DFT results

Ge$_{7}$Si$_{25}$ (P1), holes | r2SCAN + SOC (remark: The undoped crystal's own electrons and holes change the coefficient by 10 μV/K or more up to 10¹⁸ per cm³ at 600 K and up to 10¹⁹ at 900 K, and the second set's often at heavier doping and lower temperature too. Those values hang on the gap, and on giving electrons and holes the same relaxation time. r2SCAN usually makes a gap too narrow. HSE06 gives these bands a gap of 1.03 eV) | Seebeck coefficient S at T = 900 K and doping concentration 1e+18 cm⁻³ 158 μV/K | Seebeck coefficient S at T = 900 K and doping concentration 1e+19 cm⁻³ 404 μV/K | Seebeck coefficient S at T = 900 K and doping concentration 1e+20 cm⁻³ 243 μV/K | Seebeck coefficient S at T = 900 K and doping concentration 1e+21 cm⁻³ 87 μV/K
ZrSi2O6 (C2/c), O vacancy, site 8f at 0.14 0.5 0.96 | HSE (remark: further charges may be stable) | (+2/0) transition level above the valence band 3.90 eV | (+2/0) transition level below the conduction band 2.88 eV | (0/−1) acceptor level above the valence band 6.33 eV | (0/−1) acceptor level below the conduction band 0.46 eV
O$_{6}$PbSnY$_{2}$ (R-3) | r²SCAN (remark: doubtful) | reciprocal of the direction-averaged inverse hole effective mass 8.767 m0
CrMn$_{2}$Te$_{6}$ (C2/m), lattice fixed to that of V$_{2}$CrTe$_{6}$ | rev-vdW-DF2 | net spin moment 0.85 Bohr magnetons per atom
Ta3Sn (Pm-3n) | r²SCAN | free-carrier plasma frequency 3.9 eV | r.m.s. band velocity at the Fermi level 0.26 ×10⁶ m/s | ħω_ln 10 meV | Allen–Dynes root-mean-square phonon frequency ω$_{2}$ 14 meV | Eliashberg function moment 2∫ω α²F(ω) dω 370 meV² | phonon energy ħω where cumulative λ(ω) reaches λ/2 11 meV
Na$_{3}$NpS$_{6}$Y$_{2}$ (C2/m) | r²SCAN | V$_{zz}$ at the Y nucleus 1.43 ×10²¹ V/m² | η of the EFG at Y 0.23
Ca$_{2}$O$_{6}$PaRb$_{3}$ (C2/m) | HSE | calculated minimum direct energy gap 5.38 eV | calculated band gap with SOC 5.03 eV | calculated spin-orbit-corrected direct band-gap energy 5.13 eV
Hg12Sb (Im-3) | r²SCAN | average volume per atom 26.1 Å³/atom
ScTiPbN (P-3m1), P-3m1 order with 17% unlike pairs | HSE (remark: doubtful: it includes the strain energy of another functional's geometry) | total energy with respect to the P-3m1 configuration with 0% unlike-atom pairs 10.35 meV atom⁻¹
AlIr$_{4}$Ta$_{3}$ (P4/mmm) | r²SCAN (remark: metallic, and in good metals electrons carry most of the heat) | B/G 2.22 | speed of longitudinal sound waves 5.01 km s⁻¹ | transverse acoustic velocity 2.66 km s⁻¹ | average sound velocity 2.97 km s⁻¹ | Debye temperature (Θ$_{D}$) 357 K | minimum lattice thermal conductivity 0.93 W m⁻¹ K⁻¹
C9H12Cu2N8O3 (P-1) | r2SCAN+rVV10 | energy separation to the next valence band of the same spin 0.00 eV | E$_{VBM}$ − E$_{VBM}$(opposite spin) 0.05 eV
GaO$_{6}$OsSr (P312) | r²SCAN | absolute value of eQV_zz/h at the gallium nucleus 2.81 MHz | highest Ga NQR frequency 1.48 MHz | V$_{zz}$ at the O nucleus 5.33 ×10²¹ V/m² | η of the EFG at O 0.60 | absolute value of eQV_zz/h at the oxygen nucleus 3.30 MHz | highest O NQR frequency 0.932 MHz